* NbNiSi (Pnma): PBEsol+DMFT at 600 K with a fixed double counting, paramagnetic DMFT bandgap Eg in the PM phase 0.0 eV, DFT+DMFT mass enhancement factor 1.18, γ_DMFT per f.u. 5.3 mJ/(mol K²), largest equal-time local moment along one axis in DMFT 1.72 μ_B, largest dynamically screened local magnetic moment along a single axis in the paramagnetic phase (DMFT) 0.10 μ_B
* TaRuAs (No. 216), C-on-As substitution (C_As), at the defect's most favorable μ limit: r2SCAN with HSE06 band edges (remark: further charges may be stable) midgap formation energy 5.23 eV
* Cu3Cr8SnS16 (No. 160): DFT-r2SCAN number of 5p electrons per tin atom in filled states 1.9, number of 3p electrons per sulfur atom in filled states 4.7, occupied S 3p band centre relative to EF -3.58 eV
* V6MoFe (Cmmm): DFT-r2SCAN logarithmic derivative of the magnetic moment with respect to volume 9.31
* SrMg30ZnO32 (No. 123): DFT-HSE06 theoretical electronic band gap Eg with SOC included 5.66 eV
* La4Ti3O12 (No. 2): r2SCAN shifted to the HSE06 gap refractive index at 589 nm for light polarized at 39° to b 2.24, n (λ = 589 nm, E at 12° to a) 2.28, refractive index n for 589 nm light polarised at 38° to the c axis 2.32
* NiPt12In3 (No. 123): DFT-r2SCAN abs(m_spin) on Ni (SOC) 1.15 μ_B
* PdSeO4 (No. 15): DFT-PBEsol lowest optical phonon frequency at Γ (imaginary shown as negative) 94.69 cm⁻¹
* PdRu (P-3m1): SevenNet-l3i5 (machine-learned potential) elastic stiffness constant C44 46.80 GPa, Poisson's ratio νH in the Hill approximation 0.376, longitudinal wave velocity of the polycrystalline aggregate 5.059 km/s, shear sound speed (polycrystalline) 2.259 km/s, Debye temperature derived from elastic moduli 309.0 K
* LaWFe11 (Imm2): DFT-r2SCAN (remark: metallic, and in good metals electrons carry most of the heat) ratio of bulk to shear moduli (K/G) 1.85, P-wave velocity VP 5.11 km/s, shear-wave speed cs 2.86 km/s, average sound speed v_avg 3.18 km/s, Debye temperature 395 K, minimum lattice thermal conductivity κ_min 1.0 W m⁻¹ K⁻¹
* ScRuSb2 (P4/nmm): DFT-r2SCAN DOS at the Fermi level (SOC included) 0.37 per eV per atom
* C16H14Br2N2O2 (No. 14): r2SCAN+rVV10 average Bader volume per C atom 9.6 Å^3, average Bader volume per H atom 5.5 Å^3, average Bader volume per O atom 16.6 Å^3, average Bader volume per N atom 13.7 Å^3, average Bader volume per Br atom 38.3 Å^3
* RhOsO4 (Cmmm): DFT-r2SCAN maximum sphere-projected spin moment 0.22 μ_B
* Y12Ni5Al (Immm): DFT-r2SCAN density of states at the Fermi energy 0.93 per eV per atom
* CeTiAsO2 (No. 63): DFT-HSE06 size of the largest magnetic moment inside any cerium atomic sphere 0.94 μ_B
* K3InPu2O9 (P-3m1): DFT-r2SCAN valence band effective density of states Nv at 300 K 7.5e+20 per cm³, spacing between the uppermost valence band and the next one of like spin 0.03 eV, energy distance to the opposite-spin VBM 0.92 eV